DFT results

With DFT-HSE06, we obtain for K6O2S (space group C2/m) a theoretical band gap of 1.8 eV.

With DFT-HSE06, we obtain for BiInSn$_2$Se$_5$ (space group Cmc2$_1$, no. 36) a theoretical band gap of 1.4 eV.